DFT results

crystal & symmetry & system & functional & remark & absolute Seebeck coefficient S(T = 900 K) at doping level N = 1e+18 cm⁻³ [uV/K] & absolute Seebeck coefficient S(T = 900 K) at doping level N = 1e+19 cm⁻³ [uV/K] \\
\hline
HgInAsSe & R3m & electrons & r2SCAN with spin–orbit coupling & The undoped crystal's own electrons and holes change the coefficient by 10 μV/K or more up to 10¹⁸ per cm³ at 300 K, up to 10¹⁸ at 600 K and up to 10¹⁹ at 900 K, and the second set's often at heavier doping and lower temperature too. Those values hang on the gap, and on giving electrons and holes the same relaxation time. r2SCAN can close a real gap & -57 & -85 \\